[r2SCAN+U] CoMoO3(SeO3)·H2O (P-1, #2): conduction-band effective mass 13° off the bc-plane normal = 8.4 m_0, effective mass of electrons at an angle of 12° to the crystallographic b axis = 18 m_0
[DFT (r2SCAN)] Sc6TeSe3S2 (C2/m, #12): cell volume per atom = 20.4 Å³/atom
[r2SCAN with spin–orbit coupling] CuAuIn2Se4 (I-42m, #121), conduction-band electrons (remark: The undoped crystal's own electrons and holes change the coefficient by 10 μV/K or more up to 10¹⁸ per cm³ at 300 K, up to 10¹⁹ at 600 K and up to 10¹⁹ at 900 K, and the second set's often at heavier doping and lower temperature too. Those values hang on the gap, and on giving electrons and holes the same relaxation time. r2SCAN usually makes a gap too narrow. HSE06 gives these bands a gap of 0.22 eV): (S²σ/τ)_max at T = 300 K = 1.1 ×10¹⁰ W/(m K² s), (S²σ/τ)_max at T = 600 K = 5.4 ×10¹⁰ W/(m K² s), (S²σ/τ)_max at T = 900 K = 13 ×10¹⁰ W/(m K² s)
[DFT (r2SCAN)] Ga7AsSb6 (R3m, #160): mean density of states in a window of roughly ±0.4 eV centred on E_F = 0.043 states/eV per atom
[r2SCAN+U] MgCoGeO4 (Imma, #74): zz component of the Mg electric-field-gradient tensor in its principal axis system = -0.84 ×10²¹ V/m², magnesium electric field gradient (EFG) asymmetry parameter = 0.09, magnitude of the Mg quadrupole coupling constant = 4.02 MHz, max. NQR freq. (Mg) = 1.20 MHz, zz component of the Co electric-field-gradient tensor in its principal axis system = -12.0 ×10²¹ V/m², cobalt electric field gradient (EFG) asymmetry parameter = 0.38
[r2SCAN shifted to the HSE06 gap with spin–orbit coupling] BiSe2 (C2/m, #12): RI (long-wavelength limit) = 3.90, high-frequency dielectric constant = 15.2, index of refraction n for 589 nm light = 4.44, zero-frequency electronic birefringence Δn(0) = 0.721, birefringence at 589 nm = 0.555, optical absorption edge at 1 μm⁻¹ (direct transitions only) = 0.65 eV
[DFT (r2SCAN)] Pd2In (Pnma, #62): Pd-projected ⟨ω_ph⟩ = 121 cm⁻¹, In-projected ⟨ω_ph⟩ = 130 cm⁻¹
[DFT (r2SCAN)] Zr3PdC (Cmcm, #63): worst-axis ρ_0λ = 34.4 ×10⁻¹⁶ Ω m²
[r2SCAN with HSE06 band edges] amorphous ZrO2 with a crystalline Mo3NbN4 metal gate, with 4.5 O/nm² at the interface (remark: a learned potential made the glass; doubtful): barrier height Φ_Bp = 3.31 eV
[r2SCAN with HSE06 band edges] Ti3Sn7O20 (Cmmm, #65), N substitutional on O, 4h site at (0.19, 0, 0.5): photoluminescence linewidth at 300 K for recombination of a valence-band hole with the defect in charge state -1 = 0.60 eV
[r2SCAN+D3(BJ)] WSSe (Pmma), sheet, 4 layers: cleavage energy = 0.49 J/m^2
[DFT (r2SCAN)] Sc6Ti20WC26 (R-3m, #166): crystallographic density D_x = 4.99 g/cm3, decomposition energy (negative if stable) = 57 meV atom⁻¹, E_coh = 6.94 eV per atom, electronic DOS g(E_F) = 0.20 per eV per atom
[PET-OMat-S (machine-learned potential)] Nb2AlSiGe (Imm2): E_form = -0.30 eV per atom
[rMS-RPBEl] PtCu3Zn (C2/m, #12), (001) surface plane, d_slab = 16.5 Å: WF = 4.03 eV
[DFT (r2SCAN)] KBe2BO3F2 (R32, #155), (10-10) biaxial strain, ε = -0.75%: lowest zone-centre optic mode frequency (negative when imaginary) = 79.67 cm⁻¹, average electronic part of the relative permittivity = 2.157, direction-averaged n(0) = 1.468; vs experiment: unstrained KBe2BO3F2 (R32): refractive index 1.487 (at 400 nm, in the basal plane)
[hybrid DFT (HSE06)] Na4Ru(NO2)6·H2O (C2/c, #15): theoretical bandgap = 3.92 eV
[CAM-B3LYP] PbZn7O8 (P3m1, #156): theoretical smallest direct gap = 6.179 eV
[r2SCAN with HSE06 band edges] amorphous SiO2 with an Al3Hf metal gate (remark: a learned potential made the glass; doubtful): barrier height Φ_Bp = 5.26 eV
[rMGGAC] ordered Mg0.25Cd0.5Zn0.25Se (R3m, #160): theoretical smallest direct gap = 2.170 eV
[hybrid DFT (HSE06)] VS2 (Pa-3, #205), noncoplanar tetrahedral spin state: theoretical smallest direct gap = 1.944 eV, maximum local spin moment = 2.453 μB, E − E(FM start) = 82.64 meV per V atom
[r2SCAN+U] CeMn2Ge4O12 (P4/nbm, #125): energy above hull (E_hull) = 0.0 meV atom⁻¹, crystallographic density D_x = 5.08 g/cm3
[r2SCAN+D4] CdO (Fm-3m, #225): strong-absorption onset (α = 10 μm⁻¹) = 2.302 eV, reflectivity R(λ = 589 nm) = 19.88 %, index of refraction n for 589 nm light = 2.538, extinction coefficient k at 589 nm = 0.391, index of refraction n for 193 nm light = 1.971, extinction coefficient k at 193 nm = 0.695; vs experiment: refractive index 2.49 (at 670.8 nm, 298 K)
[DFT-PBEsol] Ti3Cu (Pm-3n), (221) surface: surface energy σ = 2.31 J/m^2
[DFT (r2SCAN)] hcp Ag: shear elastic modulus = 29.8 GPa, Young modulus = 81.7 GPa, Poisson's ratio = 0.37, crystallographic density D_x = 10.3 g/cm3, B = 103 GPa, elastic anisotropy index Aᵁ = 0.24; vs experiment: Ag (Fm-3m): shear modulus 30.3 GPa (293 K, isotropic aggregate), density 10.5 g/cm³ (bulk); Ag (fcc, Fm-3m): Young's modulus 79 GPa, Poisson's ratio 0.37 (298 K), bulk modulus 103.6 GPa (298 K)